Simulation summary

DFT (r2SCAN) run on tetragonal RhRuYP2 (I-4m2, No. 119), 99Ru Mössbauer effect finished: Ru isomer shift relative to Ru metal = -0.52 mm/s, Ru quadrupole interaction eQV_zz = -0.11 mm/s, principal component of the electric field gradient at the ruthenium site = -1.37 ×10²¹ V/m², η_Q(Ru) = 0.00
DFT (r2SCAN) run on NiRuSb6 (C2/m), 99Ru Mössbauer spectrum finished: Ru isomer shift relative to Ru metal = -0.45 mm/s, Ru quadrupole interaction eQV_zz = -0.19 mm/s, principal component of the electric field gradient at the ruthenium site = -2.41 ×10²¹ V/m², η_Q(Ru) = 0.06
DFT (r2SCAN) run on tetragonal RhRuSrAs2 (I-4m2, No. 119), 99Ru Mössbauer effect finished: Ru isomer shift relative to Ru metal = -0.53 mm/s, Ru quadrupole interaction eQV_zz = 0.04 mm/s, principal component of the electric field gradient at the ruthenium site = 0.51 ×10²¹ V/m², η_Q(Ru) = 0.00
DFT (r2SCAN) run on orthorhombic In3RuNb12 (Pmmm, No. 47), 99Ru Mössbauer effect finished: Ru isomer shift relative to Ru metal = 0.14 mm/s, Ru quadrupole interaction eQV_zz = -0.09 mm/s, principal component of the electric field gradient at the ruthenium site = -1.13 ×10²¹ V/m², η_Q(Ru) = 0.76
DFT (r2SCAN) run on tetragonal AgRuPu2 (P4/mmm, No. 123), 99Ru Mössbauer effect finished: Ru isomer shift relative to Ru metal = 0.07 mm/s, Ru quadrupole interaction eQV_zz = 0.35 mm/s, principal component of the electric field gradient at the ruthenium site = 4.53 ×10²¹ V/m², η_Q(Ru) = 0.00
DFT (r2SCAN) run on double perovskite RuCoY2O6, 99Ru Mössbauer effect finished: Ru isomer shift relative to Ru metal = -0.29 mm/s, Ru quadrupole interaction eQV_zz = 0.90 mm/s, principal component of the electric field gradient at the ruthenium site = 11.7 ×10²¹ V/m², η_Q(Ru) = 0.28
DFT (r2SCAN) run on Mg2RuH6 (Fm-3m), 99Ru Mössbauer spectrum finished: Ru isomer shift relative to Ru metal = -0.08 mm/s, Ru quadrupole interaction eQV_zz = 0.00 mm/s
DFT (r2SCAN) run on orthorhombic Ga4Ir3Ru (Pmmm, No. 47), 99Ru Mössbauer effect finished: Ru isomer shift relative to Ru metal = -0.65 mm/s, Ru quadrupole interaction eQV_zz = -0.36 mm/s, principal component of the electric field gradient at the ruthenium site = -4.65 ×10²¹ V/m², η_Q(Ru) = 0.20